Task: estimate the HISS result for Mg4TeSe3 (space group Pm-3m).
Answer: calculated lowest direct band-gap energy E_dir 2.438 eV

Task: estimate the TASK result for C4H8N3O4P (space group P1).
Answer: calculated lowest direct band-gap energy E_dir 4.320 eV

Task: estimate the HSE06 result for Ge5SSe3Te (space group R3m) (+0.5% biaxial strain in the (0001) plane).
Answer: calculated lowest direct band-gap energy E_dir 0.854 eV, energy relative to the unstrained structure 0.356 meV per atom and average in-plane stress (σ_xx + σ_yy)/2 (tensile > 0) 0.489 GPa

Task: estimate the B3PW91 result for triclinic Cl4 Ga1 Hg1 (space group P-1) (at 1 GPa).
Answer: calculated lowest direct band-gap energy E_dir 4.368 eV

Q: What does vdW-DF-cx give for Li2AlIrO4 (space group P2/m)?
A: The calculated lowest direct band-gap energy E_dir is 1.696 eV.

Q: What does HSE06 give for monoclinic Cl2 F1 La1 (space group C2/c)?
A: The calculated lowest direct band-gap energy E_dir is 6.520 eV.

Q: What does r2SCAN+D3(BJ) give for triclinic C28H26Ge2 (space group P-1)?
A: The calculated lowest direct band-gap energy E_dir is 0.960 eV.

Task: estimate the SCAN result for Sc2GeO4 (space group R-3m) (at 6 GPa).
Answer: calculated lowest direct band-gap energy E_dir 2.469 eV

Q: What does HISS give for rhombohedral Br6 In2 Na1 Y1 (space group R3) (+5.4% shear, axes [0001] and [11-20])?
A: The calculated lowest direct band-gap energy E_dir is 4.560 eV, the energy relative to the unstrained structure is 2.009 meV per atom and the shear stress is 0.331 GPa.

Task: estimate the optB86b-vdW result for BeZn4Te5 (space group R3m).
Answer: calculated lowest direct band-gap energy E_dir 1.426 eV

Task: estimate the HSE06 result for tetragonal Cu1 Ga3 P2 Se2 (space group P-4m2).
Answer: calculated lowest direct band-gap energy E_dir 1.544 eV